Calculated properties

PBE run on AlRh (No. 187) finished: volume of the unit cell (2 atoms) = 28.68 Å³, volume per atom = 14.34 Å³
r2SCAN run on AgTl4RbO2S (No. 123) finished: volume of the unit cell = 258.7 Å³, number of atoms in the cell = 9, volume per atom = 28.75 Å³
PET-OMAD-S (machine-learned potential) run on In2AlGaN4 (No. 7) finished: volume of the unit cell = 208.1 Å³, number of formula units Z = 2, volume per atom = 13.01 Å³
r2SCAN run on Sr3LaBiSe3 (I-43m) finished: volume of the unit cell (Z = 8) = 2089 Å³
HISS run on GaInCr2O8 (No. 44) finished: volume of the unit cell = 242.0 Å³, number of formula units Z = 2
PBEsol run on PbBaO3 (No. 12) finished: volume of the unit cell (Z = 4) = 351.3 Å³
rev-vdW-DF2 run on Mo2ReS3Se3 (No. 156) finished: volume of the unit cell (9 atoms) = 170.1 Å³
HSE06 run on Sb3Al2PAs4 (R3m) finished: volume of the unit cell (hexagonal axes) = 889.0 Å³, number of formula units Z = 3, volume per atom = 29.63 Å³
r2SCAN run on B2 RuHf finished: volume of the unit cell (Z = 1) = 33.71 Å³, volume per atom = 16.85 Å³
MACE-MPA-0 (machine-learned potential) run on ZnCdSSe (No. 25) finished: volume of the unit cell = 99.37 Å³, number of atoms in the cell = 4, volume per atom = 24.84 Å³
r2SCAN run on Ni3Th2S2 (No. 63) finished: volume of the unit cell = 526.4 Å³, number of atoms in the cell = 28
r²SCAN+rVV10 run on HfAg2Cl6 (No. 162) finished: volume of the unit cell (Z = 1) = 213.3 Å³, volume per atom = 23.70 Å³
r2SCAN run on BaO (No. 216) finished: volume of the unit cell = 207.7 Å³, number of atoms in the cell = 8
HSE06+D3(BJ) run on Pt3TeS3Se2 (No. 8) finished: volume of the unit cell (18 atoms) = 331.2 Å³
r²SCAN+rVV10 run on ZnSi3P4 (No. 10) finished: volume of the unit cell = 333.1 Å³, number of formula units Z = 2
MACE-MPA-0 (machine-learned potential) run on TiZrMn2O6 (No. 146) finished: volume of the unit cell (hexagonal axes, 30 atoms) = 366.8 Å³, volume per atom = 12.23 Å³
PBEsol run on CsCl-type AgLi finished: volume of the unit cell = 30.07 Å³, number of atoms in the cell = 2
r2SCAN run on Fe2LaSi2 (No. 139) finished: volume of the unit cell = 171.5 Å³, number of formula units Z = 2, volume per atom = 17.15 Å³
PET-OMat-S (machine-learned potential) run on Cu2SrMg (No. 194) finished: volume of the unit cell = 185.0 Å³, number of formula units Z = 2
r2SCAN run on RuLa5Si2 (No. 55) finished: volume of the unit cell (Z = 2) = 457.0 Å³
PBE run on TaVCN (Pmm2) finished: volume of the unit cell (8 atoms) = 81.16 Å³, volume per atom = 10.14 Å³
r2SCAN run on Ba2HfIrO6 (Fm-3m) finished: volume of the unit cell = 547.2 Å³, number of atoms in the cell = 40, volume per atom = 13.68 Å³
SevenNet-l3i5 (machine-learned potential) run on WTiCN (No. 160) finished: volume of the unit cell (hexagonal axes) = 122.1 Å³, number of formula units Z = 3, volume per atom = 10.17 Å³
PBEsol run on NbMnSr2O6 (No. 225) (remark: doubtful) finished: volume of the unit cell = 468.8 Å³, number of atoms in the cell = 40
mBEEF run on IrNbTaV (No. 216) finished: volume of the unit cell (16 atoms) = 242.8 Å³, volume per atom = 15.17 Å³
SevenNet-0 (machine-learned potential) run on NiCaSb2 (No. 129) finished: volume of the unit cell = 187.0 Å³, number of atoms in the cell = 8
r2SCAN run on Al2Mg6La (No. 123) finished: volume of the unit cell = 210.2 Å³, number of atoms in the cell = 9, volume per atom = 23.35 Å³
r²SCAN+D3(BJ)-ATM run on Mg2ScSn3 (Cmmm) finished: volume of the unit cell (Z = 2) = 270.7 Å³
LDA run on IrTaGe (No. 189) finished: volume of the unit cell (9 atoms) = 137.1 Å³
PBEsol run on SnZnCa (No. 129) finished: volume of the unit cell = 142.7 Å³, number of atoms in the cell = 6, volume per atom = 23.79 Å³
SevenNet-l3i5 (machine-learned potential) run on Ge2SnTiO6 (No. 38) finished: volume of the unit cell = 270.3 Å³, number of atoms in the cell = 20, volume per atom = 13.51 Å³
PBEsol run on NaLiBe2Sb2 (P-3m1) finished: volume of the unit cell = 116.3 Å³, number of formula units Z = 1